Compound	Symmetry	Theory	Remark	Absorption threshold for vertical transitions at α = 1 μm⁻¹ [eV]	Theoretical energy difference ΔE (absorption onset minus band gap) [eV]	Absorption threshold for vertical transitions at α = 10 μm⁻¹ [eV]	Direct absorption coefficient at 589 nm [per μm]	Photovoltaic efficiency limit of a 0.5 μm film from direct optical transitions [%]
AuKO2	#47	r2SCAN shifted to the HSE06 gap	-	4.08	1.20	4.39	0.00	0.3
Al2FeTeO8	#65	r2SCAN+U shifted to the HSE06 gap	-	3.30	0.35	3.85	0.00	2.3
C8H30N4O24Sc2	P-1	r2SCAN+rVV10 shifted to the HSE06 gap	-	5.68	0.45	6.61	0.00	0.0
KNi4P3O12	#58	r2SCAN+U shifted to the HSE06 gap	-	4.97	0.46	5.45	0.00	0.0
LaCsSiS4	#11	r2SCAN+rVV10 shifted to the HSE06 gap	-	3.83	0.08	4.40	0.00	0.2
WBaTeO5F2	#14	r2SCAN shifted to the HSE06 gap	-	4.76	0.21	4.93	0.00	0.0
C4H3Br3N2	#2	r2SCAN+rVV10 shifted to the HSE06 gap	-	4.71	0.29	5.40	0.00	0.0
ZrLiRbF6	#163	r2SCAN shifted to the HSE06 gap	-	9.39	0.02	9.64	0.00	0.0
Sm2PmK3O6	#12	r2SCAN shifted to the HSE06 gap	4f levels left out	5.36	0.10	5.55	0.00	0.0
W3PbRb2O12	#166	r2SCAN shifted to the HSE06 gap	-	3.92	0.10	4.00	0.00	0.1
V2Te2O7F2	#2	r2SCAN+U+rVV10 shifted to the HSE06 gap	-	3.78	0.19	5.38	0.00	0.3
Hf2ON2	#1	r2SCAN shifted to the HSE06 gap	-	3.79	0.64	4.19	0.00	0.9
IrLiK2H6	#164	r2SCAN shifted to the HSE06 gap	-	4.94	0.30	5.98	0.00	0.0
YScB2O6	#148	r2SCAN shifted to the HSE06 gap	-	6.68	0.06	7.09	0.00	0.0
Sr4Zn3F14	P-62m	r2SCAN shifted to the HSE06 gap	-	8.09	0.68	8.74	0.00	0.0
CrRb2Cl4	#64	r2SCAN+U+rVV10 shifted to the HSE06 gap	-	2.96	0.08	2.96	0.00	4.9